First-principles data

At the HSE06 level, NiFe<sub>2</sub>Br<sub>8</sub> (space group C2/m) shows a maximum absolute site-projected moment within Fe spheres of 3.89 μ_B, a maximum absolute site-projected moment within Ni spheres of 1.62 μ_B and a maximum absolute site-projected moment within Br spheres of 0.18 μ_B.

According to HSE06, Cs<sub>2</sub>LiV<sub>3</sub>F<sub>12</sub> (space group R-3) has a maximum absolute site-projected moment within V spheres of 1.51 μ_B.

According to HSE06, Sr<sub>2</sub>AgF<sub>8</sub> (space group Immm) has a maximum absolute site-projected moment within F spheres of 0.48 μ_B.

At the HSE06 level, K<sub>2</sub>USbO<sub>6</sub> (space group Fm-3m) shows a maximum absolute site-projected moment within U spheres of 0.88 μ_B.

According to HSE06, MnOF (space group R-3m) has a maximum absolute site-projected moment within Mn spheres of 3.35 μ_B.

At the HSE06 level, VCl<sub>2</sub>F (space group C2/m) shows a maximum absolute site-projected moment within V spheres of 1.51 μ_B.

According to HSE06, Tl<sub>2</sub>CdFeCl<sub>6</sub> (space group P4mm) has a maximum absolute site-projected moment within Fe spheres of 3.59 μ_B.

According to HSE06, RbCeScCl<sub>6</sub> (space group C2/c) has a maximum absolute site-projected moment within Ce spheres of 1.09 μ_B and a maximum absolute site-projected moment within Sc spheres of 0.51 μ_B.

At the HSE06 level, CaTiTa(PO<sub>4</sub>)<sub>3</sub> (space group R3c) shows a maximum absolute site-projected moment within Ti spheres of 0.70 μ_B and a maximum absolute site-projected moment within Ta spheres of 0.40 μ_B.

According to HSE06, RbRhIO<sub>6</sub> (space group P312) has a maximum absolute site-projected moment within Rh spheres of 0.53 μ_B and a maximum absolute site-projected moment within O spheres of 0.13 μ_B.

At the HSE06 level, Ba<sub>2</sub>YbSeO<sub>6</sub> (space group Fm-3m) shows a maximum absolute site-projected moment within Yb spheres of 0.97 μ_B.

At the HSE06 level, Sc<sub>2</sub>PdGe<sub>2</sub> (space group C2/m) shows a maximum absolute site-projected moment within Sc spheres of 0.14 μ_B.

At the HSE06 level, Cs₃PbCe₃Te₈ (space group R3̄m) shows a maximum absolute site-projected moment within Ce spheres of 1.01 μ_B and a maximum absolute site-projected moment within Te spheres of 0.18 μ_B.

According to HSE06, NbMoBr6Cl4 (space group P1) has a maximum absolute site-projected moment within Mo spheres of 0.66 μ_B.

At the HSE06 level, V<sub>4</sub>O<sub>5</sub>F<sub>7</sub> (space group P1) shows a maximum absolute site-projected moment within V spheres of 0.77 μ_B and a maximum absolute site-projected moment within O spheres of 0.13 μ_B.

At the HSE06 level, NaCuCoO<sub>4</sub> (space group P2/m) shows a maximum absolute site-projected moment within Cu spheres of 0.66 μ_B, a maximum absolute site-projected moment within O spheres of 0.21 μ_B and a maximum absolute site-projected moment within Co spheres of 0.11 μ_B.

According to HSE06, RbU<sub>2</sub>O<sub>5</sub>F (space group P4/mmm) has a maximum absolute site-projected moment within U spheres of 0.90 μ_B.

At the HSE06 level, Ni2V4O9 (space group Cc) shows a maximum absolute site-projected moment within Ni spheres of 1.68 μ_B, a maximum absolute site-projected moment within V spheres of 1.46 μ_B and a maximum absolute site-projected moment within O spheres of 0.10 μ_B.

According to HSE06, MgNbF<sub>6</sub> (space group C2/m) has a maximum absolute site-projected moment within Nb spheres of 0.50 μ_B.

According to HSE06, ScCrF<sub>6</sub> (space group Fm-3m) has a maximum absolute site-projected moment within Cr spheres of 2.43 μ_B.

At the HSE06 level, KNaV<sub>4</sub>O<sub>9</sub>·2H<sub>2</sub>O (space group C2/c) shows a maximum absolute site-projected moment within V spheres of 0.70 μ_B.

At the HSE06 level, BiWO<sub>4</sub> (space group Cmcm) shows a maximum absolute site-projected moment within W spheres of 0.12 μ_B.

At the HSE06 level, Ag<sub>3</sub>Cr(PO<sub>4</sub>)<sub>2</sub> (space group C2/m) shows a maximum absolute site-projected moment within Cr spheres of 2.46 μ_B.

According to HSE06, CaCo(SeO<sub>4</sub>)<sub>2</sub> (space group R-3) has a maximum absolute site-projected moment within Co spheres of 2.66 μ_B.